{"formula": "defect chalcopyrite zinc indium telluride", "experiment": "band gap 1.4 eV (indirect, photoconductivity), smallest direct gap 1.87 eV (reflectivity)", "xc": "QSGW with the vertex", "fundamental gap from vertex-corrected quasiparticle self-consistent GW [eV]": 1.98, "minimum direct band gap from QSGW with vertex corrections [eV]": 1.98}
{"formula": "Cd5OS4", "sg": "I-4m2", "xc": "QSGW with the vertex", "fundamental gap from vertex-corrected quasiparticle self-consistent GW [eV]": 2.44, "minimum direct band gap from QSGW with vertex corrections [eV]": 2.44}